DFT results

| Formula | Space group | Method | Result |
|---|---|---|---|
| Tl2Mn2InSe6 | C2/m, monoclinic | r2SCAN+rVV10 | unit-cell volume 557.3 Å³; number of atoms in the cell 22 |
| Rh3Be4 | C2/m, monoclinic | r²SCAN | conventional cell volume (28 atoms) 286.7 Å³ |
| Ba4Pd2Zn3 | C2/m, monoclinic | r²SCAN | conventional cell volume (18 atoms) 546.3 Å³; volume per atom 30.35 Å³ |
| WZ gallium arsenide | - | LDA | volume of the unit cell (4 atoms) 89.48 Å³; volume per atom 22.37 Å³ |
| LaYFe2CSi2 | Cm, monoclinic | HSE06 | unit cell volume 226.7 Å³; number of atoms in the cell 14; volume per atom 16.20 Å³ |
| Cs2TaSBr5 | I4mm | r2SCAN+rVV10 | unit cell volume 598.1 Å³; number of formula units Z 2 |
| Pb3Mg2S3Se2 | R3m, rhombohedral | PBE | cell volume (hexagonal axes, 30 atoms) 732.6 Å³; volume per atom 24.42 Å³ |
| CuZn2Al | Pmm2, orthorhombic | HSE06 | conventional cell volume (Z = 1) 56.67 Å³ |